First-principles data

HISS predicts that ScNi5 (space group F-43m) (remark: without LO-TO splitting) has a highest zone-center phonon frequency of 406 cm-1. r²SCAN+rVV10 predicts that Rb4AgI2Br (space group P2/m, no. 10) has a volume of 45.6 Å³/atom. r²SCAN predicts that Nb on Hf's site next to S on O's site in monoclinic HfO2 (space group P21/c) (remark: a level of Nb_Hf–S_O may be missing) has a transition level above valence band (+5/+3) of 0.49 eV, a transition level above valence band (+3/+1) of 0.97 eV, a transition level above valence band (+1/0) of 3.04 eV and a transition level above valence band (0/-1) of 3.53 eV. r²SCAN predicts that beta-SrGe(PO4)2(001) (half a plane of Sr termination above O) has an outer atoms move out from slab middle (Sr) of -0.34 Å. r²SCAN+U gives strontium yttrium uranium oxide (Sr2YUO6) (space group P21/c, no. 14) an other spins edge below the valence band top of 1.34 eV and an other spins edge above the conduction band bottom of 0.17 eV. r²SCAN predicts that MnNi2Cu (space group P4/mmm) has a field gradient Vzz (Mn) of -0.96 ×10²¹ V/m², a field gradient's asymmetry (Mn) of 0.00, a quadrupole coupling size (Mn) of 7.66 MHz, a highest NQR line (Mn) of 2.30 MHz, a field gradient Vzz (Ni) of 0.51 ×10²¹ V/m² and a field gradient's asymmetry (Ni) of 0.87. r²SCAN predicts that rubidium scandium chromium oxide (RbScCr2O8) (space group C2/m, no. 12) has a field gradient Vzz (Rb) of -3.89 ×10²¹ V/m², a field gradient's asymmetry (Rb) of 0.06, a quadrupole coupling size (Rb) of 12.6 MHz, a highest NQR line (Rb) of 6.28 MHz, a field gradient Vzz (Sc) of -0.65 ×10²¹ V/m² and a field gradient's asymmetry (Sc) of 0.11. r²SCAN predicts that chalcopyrite AgInS2 (at 300 kelvin) has a cubic forces at classical thermal displacements percent of harmonic of 24, a four phonon percent of heat carrying phonons scattering of 39 and a tunnelling percent of conductivity of 11. GGA-PBEsol gives chalcopyrite AgInSe2 (-4.5% uniaxial deformation along [110], cell otherwise fixed) an energy relative to the unstrained cell of 13.96 meV/atom and a uniaxial stress, positive in tension of -3.667 GPa. r²SCAN gives intermetallic V3Mn2Al3 (space group Immm, no. 71) a mean spins with what they induce (Mn) of 2.91 μB. HSE predicts that cadmium cobalt oxide (CdCo2O4) (space group Fd-3m, no. 227) has a theoretical band gap of 3.76 eV. r²SCAN predicts that intermetallic Sr2Ag4AlSn3 (space group P-4m2, no. 115) has a field gradient Vzz (Sr) of 2.26 ×10²¹ V/m², a field gradient's asymmetry (Sr) of 0.48, a quadrupole coupling size (Sr) of 16.6 MHz, a highest NQR line (Sr) of 2.72 MHz, a field gradient Vzz (Al) of -1.63 ×10²¹ V/m² and a field gradient's asymmetry (Al) of 0.00. r²SCAN+rVV10 with HSE06 band edges predicts that cubic gallium phosphide (110) deposited on zircon-type hafnium silicate (110) has a valence offset (film less substrate) of 4.58 eV and a conduction offset (film less substrate) of -0.500 eV. r²SCAN predicts that the (112) surface of scheelite-type AgTcO4 (space group I41/a) (ending in O over O, O and O) has a tensile surface stress averaged over directions of 0.7 N/m. r²SCAN predicts that LiPF6 (space group R-3) has a shear modulus of 22.4 GPa, a Young's modulus of 51.1 GPa, a Poisson ratio of 0.14, a density of 2.95 g/cm³, a hydrostatic bulk modulus of 21.9 GPa and a universal anisotropy index of 0.78. As measured, it has a density of 2.84 g/cm³. r²SCAN+U gives lanthanum zinc titanium oxide (LaZn3Ti4O12) (space group Im-3, no. 204) an absorption of a small sphere in water (400 to 700 nm) of 0.47 μm²/μm³ and an absorption of a small sphere in water (700 to 1350 nm) of 2.2 μm²/μm³.